DFT results

| Formula | Symmetry | Functional | Result |
|---|---|---|---|
| Y₃Tl₅ | Cmcm | r²SCAN | states at Fermi level with spin-orbit coupling 0.52 per eV per atom |
| CsRbNpF6 | P-31c | r²SCAN | sizes of spin moments (with spin-orbit coupling, Np) 2.45 μB |
| copper monosulfide | F4̄3m | PBEsol | theoretical band gap 0.00 eV |
| Na2SiSe4 | C2/m | r2SCAN+rVV10 shifted to the HSE06 gap | theoretical onset above band gap 0.45 eV; onset of direct absorption at 10 per μm 2.64 eV; direct absorption at 589 nm 0.41 per μm; efficiency of an ideal solar cell 0.5 μm thick by direct absorption 14.9 % |